| formula | space group | functional | unit-cell volume (Z = 1) [Å³] |
|---|---|---|---|
| orthorhombic Hf7NbC2N2 | No. 25 | BEEF-vdW | 188.3 |